Cs-Na-Mg-Bi compound CsNaMg₂Bi₂ (space group P4mm) / HSE06 hybrid DFT / calculated band gap: 0.67 eV
barium tantalum oxide Ba₅Ta₄O₁₅ (space group P3̄m1), geometry optimized with r2SCAN / HSE06 hybrid DFT / calculated band gap: 4.55 eV; vs measured: optical gap 3.97 eV (hexagonal layered perovskite, powder, 298 K, UV-vis diffuse reflectance)
magnesium selenide (MgSe) (space group P4̄3m) / DD-RSH-CAM with spin-orbit coupling / calculated band gap: 4.68 eV; vs measured: MgSe (zincblende, F-43m): band gap 4.0 eV
Sc-Pd-Ga compound ScPdGa (space group P6̄m2) / PBEsol+DMFT / calculated band gap: 0.00 eV